DFT results

r2SCAN predicts that LaPd₂Au [Pmma, #51] has a volume of the unit cell of 164.7 Å³, a number of atoms in the cell of 8 and a volume per atom of 20.58 Å³.
r2SCAN+U gives KCeBr₃ [C2/m, #12] a cell volume V of 712.4 Å³, a number of atoms in the cell of 20 and a volume per atom of 35.62 Å³.
HSE06 gives NbMoW12Al2 [C2/m] a unit cell volume of 503.8 Å³ and a number of atoms in the cell of 32.
PBEsol predicts that Sc3Ga [Pm-3m] has a conventional cell volume of 80.67 Å³ and a number of atoms in the cell of 4.